Computed values

Formula & Symmetry & Case & Method & Remark & Result \\
\hline
Y7Rh3 & #186 & (10-11) face & r²SCAN & - & surface energy 1.1 J/m² \\
BaCaHf2O6 & #123 & - & v2-sregTM & doubtful & hole mass (harmonic mean over directions) 1.263 m_e \\